Calculated properties

TiZrCS in P63mc, No. 186 by r2SCAN -> ρ × λ (worst axis) 48.0 ×10⁻¹⁶ Ω m²